Calculations on holes in NaVO2F2 (P21) with HSE06+SOC yield a maximum PF/τ at 300 K of 36 ×10¹⁰ W/(m K² s), a maximum PF/τ at 600 K of 50 ×10¹⁰ W/(m K² s) and a maximum PF/τ at 900 K of 54 ×10¹⁰ W/(m K² s).
With r²SCAN+SOC, we obtain for electrons in the conduction band of LaAgO2 (No. 166) a maximum PF/τ at 300 K of 12 ×10¹⁰ W/(m K² s), a maximum PF/τ at 600 K of 34 ×10¹⁰ W/(m K² s) and a maximum PF/τ at 900 K of 52 ×10¹⁰ W/(m K² s).
Calculations on p-type carriers in RbTbS2 (No. 166) with r²SCAN+SOC yield a maximum PF/τ at 300 K of 7.7 ×10¹⁰ W/(m K² s), a maximum PF/τ at 600 K of 20 ×10¹⁰ W/(m K² s) and a maximum PF/τ at 900 K of 39 ×10¹⁰ W/(m K² s).
Calculations on holes in montroydite (HgO) (Pnma) with HSE06+SOC yield a maximum PF/τ at 300 K of 24 ×10¹⁰ W/(m K² s), a maximum PF/τ at 600 K of 59 ×10¹⁰ W/(m K² s) and a maximum PF/τ at 900 K of 88 ×10¹⁰ W/(m K² s).
Calculations on electrons in the conduction band of Na3BiO3 (No. 217) with HSE06+SOC (remark: The electrons are so heavy that they may hop rather than move in bands, which the calculation assumes) yield a maximum PF/τ at 300 K of 4.5 ×10¹⁰ W/(m K² s), a maximum PF/τ at 600 K of 3.6 ×10¹⁰ W/(m K² s) and a maximum PF/τ at 900 K of 3.4 ×10¹⁰ W/(m K² s).
With r²SCAN+SOC, we obtain for electrons in the conduction band of SrPdPt2O6 (No. 65) (remark: The undoped crystal's own electrons and holes change the coefficient by 10 μV/K or more up to 10¹⁸ per cm³ at 300 K, up to 10²⁰ at 600 K and up to 10²⁰ at 900 K, and the second set's often at heavier doping and lower temperature too. Those values, of which some even have their sign reversed, hang on the gap, and on giving electrons and holes the same relaxation time. r2SCAN usually makes a gap too narrow. HSE06 gives these bands a gap of 1.67 eV) a maximum PF/τ at 300 K of 7.1 ×10¹⁰ W/(m K² s), a maximum PF/τ at 600 K of 19 ×10¹⁰ W/(m K² s) and a maximum PF/τ at 900 K of 32 ×10¹⁰ W/(m K² s).
Calculations on electrons in the conduction band of Ba2CaSnTe4 (No. 10) with r²SCAN+SOC yield a maximum PF/τ at 300 K of 11 ×10¹⁰ W/(m K² s), a maximum PF/τ at 600 K of 31 ×10¹⁰ W/(m K² s) and a maximum PF/τ at 900 K of 58 ×10¹⁰ W/(m K² s).